First-principles data

When Cu2MgSrGe2 (P-3m1, No. 164) is calculated with PBEsol, the volume of the unit cell is 111.2 Å³ and the number of atoms in the cell is 6.